Dion–Jacobson layered perovskite CsBa2Ta3O10
functional: r2SCAN
dNN(Ta–O): 1.76 Å
dNN(Ba–O): 2.76 Å
dNN(Cs–O): 3.22 Å

La6CoNi3 (P2_1/c)
functional: r2SCAN
dNN(La–Co): 2.62 Å
dNN(La–Ni): 2.73 Å

K2PuBr6 (C2/m)
functional: r2SCAN+rVV10
dNN(Pu–Br): 2.75 Å
dNN(K–Br): 3.29 Å

Na6Zn(SO4)4·2H2O (P-1)
functional: r2SCAN
dNN(H–O): 0.98 Å
dNN(S–O): 1.47 Å
dNN(Zn–O): 2.02 Å
dNN(Na–O): 2.34 Å

Rb3Pb2NpS6 (C2/m)
functional: r2SCAN+rVV10
dNN(Np–S): 2.64 Å
dNN(Pb–S): 2.95 Å
dNN(Rb–S): 3.24 Å

Ba2La3Sn4 (P21/c)
functional: r2SCAN
NN Sn–Sn separation: 3.01 Å
dNN(La–Sn): 3.29 Å
dNN(Ba–Sn): 3.62 Å

CaLaMg17 (R3m)
functional: r2SCAN
NN Mg–Mg separation: 2.97 Å
dNN(La–Mg): 3.59 Å
dNN(Ca–Mg): 3.62 Å

Rb3Ce3ThSe8 (R-3m)
functional: r2SCAN+rVV10
dNN(Th–Se): 2.92 Å
dNN(Ce–Se): 2.98 Å
dNN(Rb–Se): 3.46 Å

NaCa3IrO6 (R-3c)
functional: r2SCAN
dNN(Ir–O): 1.98 Å
dNN(Na–O): 2.33 Å
dNN(Ca–O): 2.37 Å

BaIrPd2In4 (R-3m)
functional: r2SCAN
dNN(Pd–In): 2.78 Å
dNN(Ir–In): 2.80 Å
dNN(Ba–In): 3.54 Å

scandium(III) selenide (R-3m)
functional: r2SCAN+rVV10
dNN(Sc–Se): 2.60 Å

YNb3Fe8 (P3m1)
functional: r2SCAN
NN Fe–Fe separation: 2.45 Å
dNN(Nb–Fe): 2.77 Å
dNN(Y–Fe): 2.91 Å

Na4Ca2SiAs4 (Cc)
functional: r2SCAN+rVV10
dNN(Si–As): 2.35 Å
dNN(Na–As): 2.85 Å
dNN(Ca–As): 2.97 Å

CsMn(HSO4)(SO4)·2H2O (P1)
functional: r2SCAN+U
dNN(H–O): 0.97 Å
dNN(S–O): 1.45 Å
dNN(Mn–O): 2.12 Å
dNN(Cs–O): 3.08 Å

NiBrF2 (R-3m)
functional: r2SCAN+U+rVV10
dNN(Ni–F): 2.01 Å
NN Br–Br separation: 3.03 Å

Cs4SrMg3F12 (R-3m)
functional: r2SCAN
dNN(Mg–F): 1.95 Å
dNN(Sr–F): 2.40 Å
dNN(Cs–F): 3.09 Å